DFT results

We ran MACE-MPA-0 (machine-learned potential) on ordered MnGeS₀.₅Te₁.₅ (R3m) (remark: not the ground state) and found that its lowest zone-center optical phonon frequency (negative if imaginary) is 30.18 1/cm.
We ran DFT-PBEsol on ordered Cd₀.₅Hg₀.₅Se₀.₅Te₀.₅ (P3m1) and found that its lowest zone-center optical phonon frequency (negative if imaginary) is 21.21 1/cm.
We ran DFT (r2SCAN) on Ba1 F1 La1 S2 (P4/nmm) (+1% biaxial strain parallel to (100), zero out-of-plane strain) and found that its lowest zone-center optical phonon frequency (negative if imaginary) is 17.85 1/cm.
We ran DFT-PBEsol on Ba2ZrSnO6 (Fm-3m) (at 3 GPa) and found that its lowest zone-center optical phonon frequency (negative if imaginary) is 19.19 1/cm, its mean electronic dielectric constant ε∞ is 4.667, its long-wavelength index of refraction (isotropic average) is 2.160 and its linear birefringence (e-ray index minus o-ray index) is 0.000.
When rocksalt YN ([001]–[110] shear strain: +3.6%) is calculated with MACE-MPA-0 (machine-learned potential), the lowest zone-center optical phonon frequency (negative if imaginary) is 193.4 1/cm.
We ran rVV10 on Ga1 Sb1 Se1 Te2 (C2/m) and found that its lowest zone-center optical phonon frequency (negative if imaginary) is 21.07 1/cm.
When Ni1 Pt2 Ru3 (P4/mmm) ((100) in-plane biaxial strain of +0.75%) is calculated with MACE-MPA-0 (machine-learned potential), the lowest zone-center optical phonon frequency (negative if imaginary) is 81.73 1/cm.
We ran PET-MAD-S 1.6 (machine-learned potential) on H1 Mg2 Sb1 (P4/nmm) and found that its lowest zone-center optical phonon frequency (negative if imaginary) is -188.3 1/cm.
We ran DFT (r2SCAN) on Ba3 In2 O6 (I4/mmm) (+2% strain along [110], no Poisson relaxation) and found that its lowest zone-center optical phonon frequency (negative if imaginary) is 53.63 1/cm, its mean electronic dielectric constant ε∞ is 4.286 and its long-wavelength index of refraction (isotropic average) is 2.070.
When ScIn2Al (P4/mmm) is calculated with HSE12s, the lowest zone-center optical phonon frequency (negative if imaginary) is 91.21 1/cm.
We ran DFT-PBEsol on Ag1 K2 Sb1 (Cmcm) (-1.5% strain applied along the [100] axis) and found that its lowest zone-center optical phonon frequency (negative if imaginary) is 58.05 1/cm.
We ran MACE-MPA-0 (machine-learned potential) on Sc2ZrNbGe2 (P-4m2) and found that its lowest zone-center optical phonon frequency (negative if imaginary) is 104.9 1/cm.